Simulation summary

Calculations on ordered LiBr0.75Cl0.25 (space group #31) with r²SCAN yield a unit cell volume (16 atoms) of 381.0 Å³.